Simulation summary

Q: What does PET-MAD-S 1.6 (machine-learned potential) give for SrSn2 (P4332)?
A: The volume of the conventional unit cell (Z = 4) is 415.3 Å³.

Task: estimate the OFR2 result for Pd4Se (No. 114).
Answer: volume of the conventional unit cell (Z = 2) 155.4 Å³